DFT results

crystal  space group  system  functional  remark  result
RbCu2TaSe4  #40  -  r2SCAN+rVV10  -  shear modulus G 12.1 GPa; elastic modulus 31.6 GPa; lateral contraction ratio ν 0.30; ρ_calc 5.67 g/cm3; K 25.0 GPa; elastic anisotropy index Aᵁ 2.2
Hg2OCl  C2/c  at 300 K  r2SCAN  -  phonon thermal conductivity 1.1 W/(m·K); κ_lat without phonon-isotope scattering 1.1 W/(m·K); lattice thermal conductivity of a polycrystal with 100 nm grains 0.87 W/(m·K); thermal diffusivity of the lattice 0.60 mm²/s; CV per unit volume 1.83 MJ/(m³ K); Cv-weighted anharmonic phonon linewidth as % of frequency 4.7
Y3Co2Ag  #123  -  r2SCAN + spin-orbit coupling  -  cobalt orbital moment m_orb for S ∥ c 0.053 μB; m_orb(Co) for M ∥ a 0.055 μB
barium zirconate (100)/SnF3 (100) junction  -  -  r2SCAN+rVV10  -  shortest nearest-neighbour distance across the interface 2.03 Å
Sc8CSe4S3  R-3m  -  r2SCAN  -  DOS at the Fermi level 0.38 per eV per atom
tetragonal calcium titanate  -  -0.75% strain applied along the [110] axis  HSE06  doubtful  hole effective mass (harmonic mean over directions) 1.787 mₑ
Bi4V2O11  #8  -  r2SCAN  -  formation energy relative to the convex hull 39 meV/atom; E_coh 4.77 eV per atom; ρ_calc 7.20 g/cm3; formation energy per atom including spin-orbit coupling -1.737 eV per atom
Ti4GaC2(130)  #63  -  r2SCAN+rVV10  -  surface energy γ 2.22 J m⁻²